Rb3KSb2O5 (space group Cm)
functional: r²SCAN
mean Bader basin volume (Rb): 27.3 Å³
mean Bader basin volume (K): 21.2 Å³
mean Bader basin volume (Sb): 29.4 Å³
mean Bader basin volume (O): 18.9 Å³